First-principles data

Task: estimate the r2SCAN+rVV10 with HSE06 band edges result for the Pd(100)–1L-MoTe$_2$ interface (remark: this method failed a lab check: a barrier's change between two contacts, against spectra).
Answer: electron barrier 0.839 eV and hole barrier 0.536 eV